First-principles data

We ran r2SCAN+rVV10 on Ba₂Ca₂Sb₂F (No. 139) (remark: metallic, and in good metals electrons carry most of the heat) and found that its bulk over shear modulus is 1.58, its longitudinal sound speed is 3.92 km/s, its transverse sound speed is 2.30 km/s, its mean sound speed is 2.55 km/s, its Debye temperature is 243 K and its minimum lattice thermal conductivity is 0.48 W/(m K).
We ran hybrid DFT (HSE06) on ZnSeO₃·H₂O (No. 14) and found that its electronic permittivity is 3.03, its refractive index is 1.74, its birefringence is 0.140, its reflectance below the gap is 0.073 and its electronic polarisability is 8.29 Å³ per formula unit.
When Cd4Ge4As7P (R3m) is calculated with DFT (PBEsol), the density is 5.333 g/cm³, the mean distance to the nearest neighbour is 2.443 Å, the lattice constant a is 8.316 Å, the lattice constant c is 20.21 Å, the mean distance from P to its 4 nearest neighbours is 2.416 Å and the mean distance from As to its 4 nearest neighbours is 2.560 Å.
We ran DFT (PBEsol) on MgSc₃Ir₂ (No. 123) and found that its density of states within about 0.2 eV of the Fermi level is 0.472 states/eV per atom, its shear modulus (Hill average) is 51.05 GPa, its Young's modulus (Hill average) is 127.3 GPa, its elastic constant C11 is 215.1 GPa, its elastic constant C12 is 33.93 GPa and its elastic constant C13 is 55.11 GPa.
When HfSnSi₂O₇ (No. 5) is calculated with DFT (r2SCAN), the strongest infrared line is 872 cm-1, the strongest infrared line's intensity is 2666 km/mol, the total infrared intensity is 11579 km/mol and the highest polar longitudinal frequency is 1078 cm-1.
We ran DFT (r2SCAN) on YFe₄Ni₈ (No. 139) and found that its electrons per atom (filled shells, Y 4d) is 2.3, its band centre from the Fermi level (filled shells, Y 4d) is -3.03 eV, its electrons per atom (filled shells, Fe 3d) is 6.7, its band centre from the Fermi level (filled shells, Fe 3d) is -3.22 eV, its electrons per atom (filled shells, Ni 3d) is 8.8 and its band centre from the Fermi level (filled shells, Ni 3d) is -2.42 eV.
We ran r2SCAN + spin-orbit coupling on Fe₄Ni (No. 69) and found that its orbital moments (spins along b, Ni) is 0.060 μB and its orbital moments (spins along a, Ni) is 0.048 μB.
We ran r2SCAN+rVV10 on Ba₆BiSe₄ (No. 63) and found that its elastic constant (C44) is 13.9 GPa, its elastic constant (C55) is 19.0 GPa and its elastic constant (C66) is 28.1 GPa.
When Zr2FeP (Amm2) is calculated with r2SCAN + spin-orbit coupling, the orbital moments (spins along a, Fe) is 0.049 μB and the orbital moments (spins along c, Fe) is 0.048 μB.
We ran r2SCAN+rVV10 on amorphous Zr79Ti21 oxide (remark: a learned potential made the glass; this method failed its lab check; its conductivities tend to be low) and found that its Allen-Feldman thermal conductivity at 300 K is 1.09 W/(m K) and its thermal diffusivity at 300 K is 0.421 mm²/s.
When SrAu5In2 (Immm) is calculated with DFT (r2SCAN), the mean Bader charge (Sr) is 1.48 e, the mean Bader charge (Au) is -0.59 e and the mean Bader charge (In) is 0.72 e.
We ran r2SCAN+rVV10 on In₃Te (No. 74) (remark: metallic, and in good metals electrons carry most of the heat) and found that its bulk over shear modulus is 4.20, its longitudinal sound speed is 2.65 km/s, its transverse sound speed is 1.13 km/s, its mean sound speed is 1.27 km/s, its Debye temperature is 124 K and its minimum lattice thermal conductivity is 0.29 W/(m K).